At the r²SCAN+U level, monoclinic SrCo4O8 (C2/m, #12) shows a constant-volume specific heat capacity at 298 K of 0.498 J g⁻¹ K⁻¹.
At the DFT (r2SCAN) level, α-aluminium trifluoride shows a constant-volume specific heat capacity at 298 K of 0.877 J g⁻¹ K⁻¹.
At the r²SCAN+U level, monoclinic Ba3Zr2VO9 (C2/m, #12) shows a constant-volume specific heat capacity at 298 K of 0.391 J g⁻¹ K⁻¹.
According to DFT (r2SCAN), hexagonal Y(ClO4)3 (P63/m, #176) has a constant-volume specific heat capacity at 298 K of 0.654 J g⁻¹ K⁻¹.
According to DFT (r2SCAN), monoclinic BaPd2S4 (P21/m, #11) has a constant-volume specific heat capacity at 298 K of 0.330 J g⁻¹ K⁻¹.
At the r²SCAN+U level, triclinic CaTi4O8 (P-1, #2) shows a constant-volume specific heat capacity at 298 K of 0.676 J g⁻¹ K⁻¹.
According to DFT (r2SCAN), triclinic Ag2C2O5 (P1, #1) has a constant-volume specific heat capacity at 298 K of 0.462 J g⁻¹ K⁻¹.
At the DFT (r2SCAN) level, BaZnTe2O7 (Ama2) shows a constant-volume specific heat capacity at 298 K of 0.374 J g⁻¹ K⁻¹.
According to DFT (r2SCAN), Ba3ScRhO6 (R-3c) has a constant-volume specific heat capacity at 298 K of 0.349 J g⁻¹ K⁻¹.
At the DFT (r2SCAN) level, monoclinic AgTaO2F2 (P21/m, #11) shows a constant-volume specific heat capacity at 298 K of 0.342 J g⁻¹ K⁻¹.
According to r²SCAN+U, rhombohedral RbFe3(SeO4)2(OH)6 (R-3m, #166) has a constant-volume specific heat capacity at 298 K of 0.650 J g⁻¹ K⁻¹.
At the r²SCAN+U level, orthorhombic magnesium manganese(III) oxide (Imma, #74) shows a constant-volume specific heat capacity at 298 K of 0.650 J g⁻¹ K⁻¹.
At the DFT (r2SCAN) level, α-dirhodium trioxide shows a constant-volume specific heat capacity at 298 K of 0.350 J g⁻¹ K⁻¹.
At the r²SCAN+rVV10 level, trigonal ordered Rb1.5K0.5NaBi (P3m1, #156) shows a constant-volume specific heat capacity at 298 K of 0.259 J g⁻¹ K⁻¹.
According to r²SCAN+U, triclinic CaCo3V4O12 (P1, #1) has a constant-volume specific heat capacity at 298 K of 0.627 J g⁻¹ K⁻¹.
According to DFT (r2SCAN), IrAsTe (P213) has a constant-volume specific heat capacity at 298 K of 0.178 J g⁻¹ K⁻¹.